First-principles data

r2SCAN run on Ni16CoFe6Si7O40 in Imm2 finished: formation energy = -1.82 eV atom⁻¹
optB86b-vdW run on Cs₂W₃O₉(TeO₃) in P6₃ finished: calculated VBM–CBM gap = 2.78 eV
r2SCAN run on Y2Zn2Ga in Cmmm finished: absorptive part of the interband relative permittivity at 3 eV = 14, absorptive part of the interband relative permittivity at 5 eV = 6.5
r2SCAN+U run on SrNi₃Rh₄O₁₂ in Im3̄ finished: ρ_calc = 6.93 g/cm³